Computed values

n = 2 Ruddlesden–Popper Ba3Hf2S7 / r2SCAN+SOC (remark: The undoped crystal's own electrons and holes change the coefficient by 10 μV/K or more up to 10¹⁸ per cm³ at 900 K, and the second set's often at heavier doping and lower temperature too. Those values hang on the gap, and on giving electrons and holes the same relaxation time. r2SCAN usually makes a gap too narrow. HSE06 gives these bands a gap of 1.49 eV) / undoped conductivity over relaxation time (a, 600 K): 0.00079 ×10¹⁸ per Ω m s / undoped conductivity over relaxation time (a, 900 K): 0.040 ×10¹⁸ per Ω m s / undoped conductivity over relaxation time (c, 600 K): 8.1e-05 ×10¹⁸ per Ω m s / undoped conductivity over relaxation time (c, 900 K): 0.0026 ×10¹⁸ per Ω m s
Hf2Pd2AlBi in I-42d / r2SCAN+SOC (remark: The undoped crystal's own electrons and holes change the coefficient by 10 μV/K or more up to 10¹⁹ per cm³ at 600 K and up to 10²⁰ at 900 K, and the second set's often at heavier doping and lower temperature too. Those values, of which some even have their sign reversed, hang on the gap, and on giving electrons and holes the same relaxation time. HSE06 gives these bands a gap of 0.56 eV) / undoped conductivity over relaxation time (300 K): 0.00048 ×10¹⁸ per Ω m s / undoped conductivity over relaxation time (600 K): 0.12 ×10¹⁸ per Ω m s / undoped conductivity over relaxation time (900 K): 0.96 ×10¹⁸ per Ω m s
Ag2HgGeTe3Se in Cm / HSE06+SOC / undoped conductivity over relaxation time (best conducting, 300 K): 0.00057 ×10¹⁸ per Ω m s / undoped conductivity over relaxation time (best conducting, 600 K): 0.065 ×10¹⁸ per Ω m s / undoped conductivity over relaxation time (best conducting, 900 K): 0.45 ×10¹⁸ per Ω m s / undoped conductivity over relaxation time (second, 300 K): 0.00046 ×10¹⁸ per Ω m s / undoped conductivity over relaxation time (second, 600 K): 0.052 ×10¹⁸ per Ω m s / undoped conductivity over relaxation time (second, 900 K): 0.35 ×10¹⁸ per Ω m s
TaAs2 in C2/m / r2SCAN+SOC (remark: The undoped crystal's own electrons and holes change the coefficient by 10 μV/K or more up to 10²⁰ per cm³ at 300 K, up to 10²⁰ at 600 K and up to 10²¹ at 900 K, and the second set's often at heavier doping and lower temperature too. Those values, of which some even have their sign reversed, hang on the overlap, and on giving electrons and holes the same relaxation time. r2SCAN can close a real gap. HSE06 gives these bands no gap) / undoped conductivity over relaxation time (best conducting, 300 K): 24 ×10¹⁸ per Ω m s / undoped conductivity over relaxation time (best conducting, 600 K): 31 ×10¹⁸ per Ω m s / undoped conductivity over relaxation time (best conducting, 900 K): 40 ×10¹⁸ per Ω m s / undoped conductivity over relaxation time (second, 300 K): 21 ×10¹⁸ per Ω m s / undoped conductivity over relaxation time (second, 600 K): 27 ×10¹⁸ per Ω m s / undoped conductivity over relaxation time (second, 900 K): 36 ×10¹⁸ per Ω m s